Q: What does r²SCAN+rVV10 give for the Fe(110)–ZrN(001) interface?
A: The interfacial work of separation is 3.19 J/m2, the interfacial work of adhesion (bounded above by 2γ of the metal) is 3.19 J/m2, the angle of contact is 83 degrees and the interlayer distance at the interface is 2.31 Å.

Q: What does r²SCAN give for Ag4ZnAl7 in #164 (remark: metallic, and in good metals electrons carry most of the heat)?
A: The ratio of bulk to shear moduli (K/G) is 2.57, the longitudinal acoustic velocity is 5.04 km s⁻¹, the shear-wave speed cs is 2.55 km s⁻¹, the average acoustic velocity is 2.86 km s⁻¹, the Debye temperature is 336 K and the κph,min is 0.88 W/(m·K).